Calculated properties

β-ZrSi [Cmcm] was studied in PBEsol, fully quasi-harmonic, where its mean linear thermal expansion at 300 K in the full quasi-harmonic approximation by PBEsol equals 7.5 10⁻⁶/K. Experimentally, ZrSi (phase not stated) has a linear thermal expansion coefficient of 8.3 10⁻⁶/K.
Within r²SCAN+rVV10, Li3N [Pm-3m] is found to have a net moment of 0.00 μB/atom.
SrB6 [Pm-3m] was studied in DFT-PBEsol, where its shear modulus (Hill average) equals 112.3 GPa, its Young's modulus (Hill average) equals 270.4 GPa, its elastic constant C11 equals 430.2 GPa, its elastic constant C12 equals 13.43 GPa, its elastic constant C44 equals 72.29 GPa and its Poisson's ratio (Hill average) equals 0.204.
KLaS2 [R-3m] ((0001) plane strained biaxially by +4.5%) was studied in DFT (LDA), where its lowest optical phonon at the zone centre (negative if imaginary) equals 98.07 cm⁻¹.
Within DFT-r2SCAN, Li2Ba3Au4 [I4/mmm] is found to have a density of 8.24 g/cm³, an energy above competing phases of 20 meV/atom, a cohesive energy of 3.21 eV/atom and a states at Fermi level of 0.62 per eV per atom.
Within DFT-r2SCAN, ZnGaSe2 [P3m1] is found to have an electronic permittivity by r2SCAN of 6.55.
InPS4 [I-4] was studied in PET-MAD-S 1.6 (machine-learned potential), where its lowest optical phonon at the zone centre (negative if imaginary) equals 83.51 cm⁻¹.
SbTeI [C2/m] was studied in r²SCAN, of the electrons alone, at long wavelengths, where its birefringence equals 1.055 and its refractive index equals 3.297.
Within LAK, Zn2SSe [P3m1] (+0.8% biaxial strain in the (0001) plane) is found to have a calculated smallest direct gap of 2.499 eV.
Within DFT-r2SCAN, Cs2TlVO4 [Imm2] is found to have a density of 5.35 g/cm³, an energy above competing phases of -16 meV/atom and a cohesive energy of 4.58 eV/atom.
Th5Si4Te3 [R3m] was studied in DFT-r2SCAN, where its spin polarisation of the current, negative for the minority spin equals 0.0 %, its lowest plasma frequency of any direction equals 0.92 eV, its highest plasma frequency of any direction equals 4.77 eV, its resistivity times mean free path equals 21.5 10⁻¹⁶ Ω m², its resistivity times mean free path, along the best axis equals 14.7 10⁻¹⁶ Ω m² and its resistivity times mean free path, along the worst axis equals 279.2 10⁻¹⁶ Ω m².
rutile-type OsO2 was studied in DFT-r2SCAN, where its lowest optical phonon at the zone centre (negative if imaginary) equals 162.4 cm⁻¹.
Ca5Ga2As6 [Pbam] was studied in DFT-r2SCAN (remark: without LO-TO splitting), where its top optical phonon equals 272 cm-1.
Within r²SCAN+rVV10, delafossite AgRhO2 (remark: without LO-TO splitting) is found to have a top optical phonon of 624 cm-1.
Within DFT-PBE, CaCu2O4 [I41/a] is found to have an energy of formation of -1.29 eV/atom.
Within PBE+D3(BJ), a freestanding sheet of PbHgTe2 [R3m] (thickness of 2 layers) is found to have a cleavage energy of 0.37 J/m2.
Pb2GeSiO8 [I-4] (using the Sn2GeSiO8 cell parameters) was studied in r²SCAN+rVV10, where its calculated smallest direct gap equals 1.075 eV.
WCr3O8 [Cmmm] was studied in DFT-PBEsol, where its calculated band gap equals 0.00 eV.
Si2N2O [Cmc2_1] was studied in DFT-PBEsol, where its lowest optical phonon at the zone centre (negative if imaginary) equals 175.5 cm⁻¹, its mean lattice thermal conductivity at 300 K equals 76.65 W/(m K) and its mean lattice thermal conductivity at 300 K with a single isotope of each element equals 77.80 W/(m K).
CsTl4Cl5 [R-3m] was studied in DFT-HSE06, where its calculated least direct gap equals 3.57 eV.
Within r²SCAN+rVV10, PbHfSe3 [Pnma] is found to have a volume of 26.7 Å³/atom.
Within r²SCAN+rVV10, EuOBr [P4/nmm] is found to have an exfoliation energy of 19.1 meV/Å².
K2HgSnTe4 [I-42m] was studied in PBEsol, harmonic, where its lowest optical phonon at Γ (negative if imaginary) by PBEsol equals 27 cm⁻¹, its highest phonon at Γ without the LO shift by PBEsol equals 183 cm⁻¹, its lowest phonon among the waves that double the cell (negative if imaginary) by PBEsol equals 20 cm⁻¹, its most imaginary phonon (negative, or 0 if there is none) by PBEsol equals 0 cm⁻¹, its top of the phonon spectrum by PBEsol equals 188 cm⁻¹ and its mean phonon frequency by PBEsol equals 90 cm⁻¹.
Mg9NiCu8Sn9 [P31m] was studied in DFT-r2SCAN, where its density equals 5.84 g/cm³, its energy above competing phases equals 1 meV/atom, its cohesive energy equals 3.18 eV/atom and its states at Fermi level equals 0.36 per eV per atom.
Within MACE-MPA-0 (machine-learned potential), TiTaNb2C4 [P4/mmm] is found to have a lowest optical phonon at the zone centre (negative if imaginary) of 143.6 cm⁻¹.
NaCl-type LuS was studied in DFT-r2SCAN, where its phonon-limited resistivity at 300 K equals 27.1 μΩ cm.
HgTh2N2Se2 [P4_2/nmc] (temperature: 300) was studied in self-consistent phonons (a learned potential corrected by r²SCAN, on DFT's structure as the potential relaxed it when warm), where its lowest static frequency in the superlattice at 300 K by SCPH in a potential corrected to r2SCAN equals 11 cm⁻¹, its static frequency of the softest mode that doubles the cell at 300 K by SCPH in a potential corrected to r2SCAN equals 11 cm⁻¹, its static frequency of the lowest optical mode at Γ at 300 K by SCPH in a potential corrected to r2SCAN equals 18 cm⁻¹, its static frequency of the lowest optical mode at Γ, if it's polar, at 300 K by SCPH in a potential corrected to r2SCAN equals 18 cm⁻¹, its anharmonicity σ at 300 K by SCPH in a potential corrected to r2SCAN equals 0.23 and its volume at 300 K by SCPH in a potential corrected to r2SCAN equals 22.46 Å³ per atom.
Within DFT-r2SCAN, Sr3As2O2Te4 [C2] is found to have an electronic permittivity of 9.71.
Within r²SCAN, of the electrons alone, at long wavelengths, Bi2SnSe4 [C2/m] is found to have a birefringence of 0.597 and a refractive index of 4.405.
ε-Ti2N ([110] axis strained uniaxially by +0.8%) was studied in DFT-r2SCAN, where its calculated band gap equals 0.00 eV.
zinc blende AlP [F-43m] ((001) plane strained biaxially by +2%) was studied in B3LYP, where its calculated smallest direct gap equals 4.482 eV. In the lab, unstrained AlP (F-43m) shows a smallest direct gap of 3.6 eV (298 K).
TiTaAl2 [Pmmm] was studied in DFT-PBEsol, where its lowest optical phonon at the zone centre (negative if imaginary) equals 91.81 cm⁻¹.